Formula	Symmetry	Functional	Remark	Result
TaTiNbAu	P4mm	SOGGA11	-	unit cell volume (4 atoms) 70.72 Å³; volume per atom 17.68 Å³
ilmenite magnesium metastannate	-	DFT-PBEsol	-	unit cell volume (hexagonal axes, Z = 6) 340.3 Å³
PrFeGe2	Cmcm	DFT (r2SCAN)	doubtful	unit cell volume 313.6 Å³; number of formula units Z 4
NaBeP	P63/mmc	MACE-MPA-0 (machine-learned potential)	-	unit cell volume 101.8 Å³; number of atoms in the cell 6
Tm7S9	R-3	DFT (r2SCAN)	-	unit cell volume (hexagonal axes, 48 atoms) 1077 Å³
CaPt2InSn	P4/nmm	DFT (r2SCAN)	-	unit cell volume (10 atoms) 221.8 Å³; volume per atom 22.18 Å³
Au	Fm-3m	DFT (r2SCAN)	-	unit cell volume (4 atoms) 71.19 Å³
filled beta-cristobalite-type CsTaN2	-	DFT (r2SCAN)	-	unit cell volume (Z = 8) 701.4 Å³